First-principles data

[r2SCAN meta-GGA] Gd2IrO6 [P2_12_12_1], at T = 600 K: lattice contribution to the thermal conductivity along a within one grain of size 100 nm = 1.6 W/(m·K), grain-interior phonon thermal conductivity parallel to b at 100 nm grain size = 1.6 W/(m·K), c-axis lattice thermal conductivity of a single 100 nm grain = 1.5 W/(m·K)
[r2SCAN meta-GGA] Cu2ZnSnS4 [P-42c], at T = 300 K: lattice contribution to the thermal conductivity along a within one grain of size 100 nm = 3.7 W/(m·K), grain-interior phonon thermal conductivity parallel to b at 100 nm grain size = 3.7 W/(m·K), c-axis lattice thermal conductivity of a single 100 nm grain = 3.8 W/(m·K)
[r2SCAN meta-GGA] MgBe2As2 [P-3m1], at T = 300 K: lattice contribution to the thermal conductivity along a within one grain of size 100 nm = 9.8 W/(m·K), grain-interior phonon thermal conductivity parallel to b at 100 nm grain size = 9.8 W/(m·K), c-axis lattice thermal conductivity of a single 100 nm grain = 5.9 W/(m·K)
[r2SCAN meta-GGA] CaZrSi2O7 [C2], at 300 K: lattice contribution to the thermal conductivity along a within one grain of size 100 nm = 2.8 W/(m·K), grain-interior phonon thermal conductivity parallel to b at 100 nm grain size = 2.1 W/(m·K), c-axis lattice thermal conductivity of a single 100 nm grain = 3.2 W/(m·K)
[r2SCAN meta-GGA] RuP3O9 [P-1], at T = 600 K: lattice contribution to the thermal conductivity along a within one grain of size 100 nm = 2.4 W/(m·K), grain-interior phonon thermal conductivity parallel to b at 100 nm grain size = 2.4 W/(m·K), c-axis lattice thermal conductivity of a single 100 nm grain = 2.3 W/(m·K)
[r2SCAN meta-GGA] BaLu2O4 [Pnma], at T = 300 K: lattice contribution to the thermal conductivity along a within one grain of size 100 nm = 3.3 W/(m·K), grain-interior phonon thermal conductivity parallel to b at 100 nm grain size = 7.7 W/(m·K), c-axis lattice thermal conductivity of a single 100 nm grain = 2.8 W/(m·K)
[r2SCAN meta-GGA] zeta-V2O5 [C2/m], at 300 K: lattice contribution to the thermal conductivity along a within one grain of size 100 nm = 1.8 W/(m·K), grain-interior phonon thermal conductivity parallel to b at 100 nm grain size = 6.6 W/(m·K), c-axis lattice thermal conductivity of a single 100 nm grain = 2.2 W/(m·K)
[r²SCAN+rVV10] BeCdSn2As4 [I-4], at 300 K: lattice contribution to the thermal conductivity along a within one grain of size 100 nm = 5.3 W/(m·K), grain-interior phonon thermal conductivity parallel to b at 100 nm grain size = 5.3 W/(m·K), c-axis lattice thermal conductivity of a single 100 nm grain = 3.9 W/(m·K)
[r2SCAN meta-GGA] PbMgF6 [R-3], at T = 300 K: lattice contribution to the thermal conductivity along a within one grain of size 100 nm = 3.3 W/(m·K), grain-interior phonon thermal conductivity parallel to b at 100 nm grain size = 3.3 W/(m·K), c-axis lattice thermal conductivity of a single 100 nm grain = 4.4 W/(m·K)
[r2SCAN meta-GGA] Ti3Si [P4_2/n], at T = 600 K (remark: metallic, and in good metals electrons carry most of the heat; the lattice part leaves out scattering by electrons, so may be too high): lattice contribution to the thermal conductivity along a within one grain of size 100 nm = 2.7 W/(m·K), grain-interior phonon thermal conductivity parallel to b at 100 nm grain size = 2.7 W/(m·K), c-axis lattice thermal conductivity of a single 100 nm grain = 3.8 W/(m·K)